formula & symmetry & functional & result \\
\hline
C₁₁H₁₄ClNO₃S & P1̄ & r²SCAN+rVV10 shifted to the HSE06 gap & static refractive index n(0) 1.69; ε_inf 2.87; index of refraction at 589 nm 1.72; birefringence Δn at long wavelengths 0.195; optical birefringence at 589 nm 0.221; Abbe number (νd) 32 \\
Cs₂Pd₃Po₄ & Fmmm & r²SCAN shifted to the HSE06 gap+SOC & static refractive index n(0) 3.71; ε_inf 13.8; index of refraction at 589 nm 2.62; birefringence Δn at long wavelengths 0.226; optical birefringence at 589 nm 0.644; direct absorption edge (α = 1 μm⁻¹) 0.72 eV \\
SrCu₃Hf₄O₁₂ & Im3̄ & r²SCAN shifted to the HSE06 gap & static refractive index n(0) 2.04; ε_inf 4.17; index of refraction at 589 nm 2.09; Abbe number (νd) 32; direct absorption edge (α = 1 μm⁻¹) 4.01 eV; calculated absorption onset energy minus bandgap 0.22 eV \\
InNbOCl4 & C2 & r²SCAN+rVV10 shifted to the HSE06 gap & static refractive index n(0) 2.29; ε_inf 5.26; index of refraction at 589 nm 2.89; birefringence Δn at long wavelengths 0.337; optical birefringence at 589 nm 1.283; direct absorption edge (α = 1 μm⁻¹) 2.14 eV \\
Nd₄PdO₇ & P1̄ & r²SCAN shifted to the HSE06 gap & static refractive index n(0) 2.14; ε_inf 4.59; index of refraction at 589 nm 2.23; birefringence Δn at long wavelengths 0.217; optical birefringence at 589 nm 0.306; Abbe number (νd) 14 \\
La₂GeAt₂ & R3̄m & r²SCAN+rVV10 shifted to the HSE06 gap & static refractive index n(0) 3.40; ε_inf 11.6; index of refraction at 589 nm 2.75; birefringence Δn at long wavelengths 0.675; optical birefringence at 589 nm 0.401; direct absorption edge (α = 1 μm⁻¹) 0.74 eV \\
Na₃TmBi₂S₆ & C2/m & r²SCAN shifted to the HSE06 gap & static refractive index n(0) 2.63; ε_inf 6.92; index of refraction at 589 nm 2.86; birefringence Δn at long wavelengths 0.216; optical birefringence at 589 nm 0.293; Abbe number (νd) 9.1 \\
C₁₀H₈Cl₂N₂S₂Si & P1̄ & r²SCAN+rVV10 shifted to the HSE06 gap & static refractive index n(0) 1.89; ε_inf 3.59; index of refraction at 589 nm 1.96; birefringence Δn at long wavelengths 0.123; optical birefringence at 589 nm 0.155; Abbe number (νd) 17 \\